Formula & Symmetry & Theory & Unit cell volume (32 atoms) [Å³] \\
\hline
monoclinic Y$_3$CI$_4$ & C2/m & r²SCAN+rVV10 & 977.0 \\